r2SCAN with HSE06 band edges run on olivine-type Mg2SiS4, S vacancy (V_S), 8d (0.17, 0.52, 0.25), at the defect's most favourable chemical potentials (remark: further charges may be stable) finished: formation energy with Fermi level at valence band top (charge +2) = -1.04 eV, formation energy with Fermi level at valence band top (charge +1) = 0.34 eV, formation energy with Fermi level at valence band top (charge 0) = 2.06 eV, formation energy with Fermi level at valence band top (charge -1) = 6.29 eV, formation energy with Fermi level at valence band top (charge -2) = 10.30 eV
r2SCAN+rVV10 with HSE06 band edges run on Cu2MgSnTe4 (space group I-42m), Sn on the Mg site (Sn_Mg), at the defect's most favorable μ limit (remark: further charges may be stable) finished: formation energy with Fermi level at valence band top (charge +2) = 0.11 eV, formation energy with Fermi level at valence band top (charge +1) = 0.40 eV, formation energy with Fermi level at valence band top (charge 0) = 0.95 eV